MnPtSe$_{4}$ in #2; optB88-vdW+U; total magnetic moment: 0.00 μB per formula unit
ThPtGe in #109; r2SCAN meta-GGA; magnetic moment per formula unit: 0.00 μB
CuNiF$_{8}$ in #44; r2SCAN meta-GGA; magnetic moment per formula unit: 0.00 μB
CaPb2O3 in Pnma; r2SCAN meta-GGA; total magnetic moment: 0.00 μB/formula unit
CaEuPdPtGe6 in Amm2; AM05+U+SOC (remark: another spin order may be lower); total magnetic moment per formula unit: 6.94 μB
TiPt$_{2}$Cu in #123; r2SCAN meta-GGA (remark: the magnetic order is undecided); magnetic moment: 0.00 μB per formula unit
Si3O4Br2Cl2 in I41; r2SCAN meta-GGA; total spin moment per formula unit: 0.00 μB
Ti$_{3}$WGa$_{2}$ in #123; r2SCAN meta-GGA; net moment per formula unit: 0.56 μB
In$_{4}$MnPd$_{5}$ in #123; DFT (PBEsol) (remark: not the ground state); magnetic moment: 4.10 μB per formula unit
Ag$_{2}$Cd$_{2}$AlV$_{3}$O$_{12}$ in #9; DFT (PBEsol); magnetic moment per formula unit: 0.00 μB
Mg$_{6}$PdHf$_{5}$Br$_{36}$ in #150; HSEsol; net moment per formula unit: 0.00 μB
MoV$_{3}$Se$_{8}$ in #12; rev-vdW-DF2 (remark: another spin order may be lower); magnetic moment: 4.43 μB/formula unit
Li$_{6}$Ir$_{2}$O$_{7}$ in #2; r2SCAN meta-GGA; magnetic moment: 0.00 μB/formula unit
Ti3Ir2CoAl3 in P-62m; WC; magnetic moment: 0.37 μB/formula unit
La2Si2O7 in C2/m; r2SCAN meta-GGA; total magnetic moment: 0.00 μB/formula unit
Fe3GaSn2 in P6/mmm; r2SCAN meta-GGA; magnetic moment per formula unit: 0.00 μB